{"compound": "Y3IrO6", "space_group": "R-3, rhombohedral", "system": "Mg_{Ir}", "method": "the study of a defect in DD-RSH-CAM (with r2SCAN's lattice and size correction)", "defect acceptor level above the VBM (DD-RSH-CAM) [eV]": 1.40, "distance of the deepest charge transition level from the closer band edge, calculated with DD-RSH-CAM [eV]": 1.40}